Computed values

Boltzmann equation in the hybrid HSE06 gives Sc₂GaTe in Cmcm a κ_C/(κ_P + κ_C) at 300 K (phonon BTE, HSE06) of 2.00 % and a mode-averaged relative phonon linewidth ⟨Γ/ω⟩ (HSE06 + BTE, 300 K) of 1.00 %.
Boltzmann equation in the hybrid HSE06 predicts that UMoO6 in P21/c (remark: relaxed again to a b axis 9% longer than its try's) has a κ_C/(κ_P + κ_C) at 300 K (phonon BTE, HSE06) of 53.39 %, a κ_L anisotropy (max/min) at 300 K from the HSE06 phonon BTE of 2.27, a lowest principal lattice thermal conductivity κ_lat at T = 300 K with the HSE06 hybrid functional of 0.442 W/m-K, a mode-averaged relative phonon linewidth ⟨Γ/ω⟩ (HSE06 + BTE, 300 K) of 7.02 % and a HSE06-BTE ⟨κ_l⟩ at 300 K of 0.72 W/m-K.
Boltzmann equation in the hybrid HSE06 gives TlCuZrS₃ in Cmcm a κ_C/(κ_P + κ_C) at 300 K (phonon BTE, HSE06) of 16.16 %, a κ_L anisotropy (max/min) at 300 K from the HSE06 phonon BTE of 7.85, a HSE06-BTE phonon thermal conductivity at 300 K, minimised over all directions of 0.26 W/m-K, a mode-averaged relative phonon linewidth ⟨Γ/ω⟩ (HSE06 + BTE, 300 K) of 7.93 % and an orientation-averaged phonon thermal conductivity at 300 K calculated with the HSE06 hybrid functional of 1.28 W/m-K.
Boltzmann equation in the hybrid HSE06 gives CaFeV(P₂O₇)₂ in P1 a κ_C/(κ_P + κ_C) at 300 K (phonon BTE, HSE06) of 10.12 % and a mean phonon Γ/ω (HSE06, 300 K) of 1.9 %.
Boltzmann equation in the hybrid HSE06 gives AlSiP in R3m a κ_C/(κ_P + κ_C) at 300 K (phonon BTE, HSE06) of 0.12 %, a κ_L anisotropy (max/min) at 300 K from the HSE06 phonon BTE of 1.30, a HSE06-BTE phonon thermal conductivity at 300 K, minimised over all directions of 68.71 W/m-K, a mode-averaged relative phonon linewidth ⟨Γ/ω⟩ (HSE06 + BTE, 300 K) of 0.32 %, a HSE06-BTE ⟨κ_l⟩ at 300 K of 82.36 W/m-K and an isotropically averaged κ_ph for 20 nm grains at 300 K at the HSE06 level of 11.84 W/m-K.